HfTi₂N (Cmmm)
functional: WC
calculated band gap: 0.00 eV

C₁₁H₁₅NO₂ (P2₁)
functional: HSE06
calculated band gap: 5.31 eV

Sr₃Zn₂Sc₂As₂O₅ (I4/mmm)
functional: r2SCAN
calculated band gap: 1.07 eV

CsCuSe (P2₁/m)
functional: HSE06
calculated band gap: 2.77 eV

ScNi₅P₂ (Immm)
functional: r2SCAN
calculated band gap: 0.00 eV

C₁₂H₈CoN₁₀ (C2/m)
functional: r²SCAN+rVV10
calculated band gap: 1.36 eV

SnGeO₄ (I4̄m2), (001) biaxial strain, ε = +2%
functional: WC
calculated band gap: 1.25 eV

Li₃Mg₂Be₂Al₃S₁₀ (I4̄2d)
functional: HSE06
calculated band gap: 4.41 eV